With MACE-MPA-0 (machine-learned potential), we obtain for Bi2TiAlO6 (I4mm) (remark: doubtful: it relaxed to a cell whose proportions differ from the given one's by over 8%) a unit-cell volume of 265.9 Å³, a number of atoms in the cell of 20 and a volume per atom of 13.29 Å³.

Calculations on Al3Ga5As7Sb (Pm) with MACE-MPA-0+D3(BJ) (machine-learned potential) yield a unit-cell volume of 376.3 Å³ and a number of atoms in the cell of 16.

With DFT (r2SCAN), we obtain for MoFeCo6 (P4/mmm) a unit-cell volume (Z = 1) of 89.68 Å³.

With AM05, we obtain for SrLaPt2Sb2 (P-3m1) a unit-cell volume of 154.1 Å³ and a number of atoms in the cell of 6.